First-principles data

* Dy2BiFeO7 (#74): r2SCAN+U (remark: 4f moments left out) magnetic moment per formula unit 0.00 μB
* MnFe2Co (#166): DFT-r2SCAN (remark: another spin order may be lower) magnetic moment per formula unit 10.95 μB
* FeNi2Ag (R-3m): DFT-r2SCAN (remark: another spin order may be lower) magnetic moment per formula unit 4.42 μB
* manganochromite (MnCr2O4): DFT-PBEsol (remark: not the ground state) magnetic moment per formula unit 11.00 μB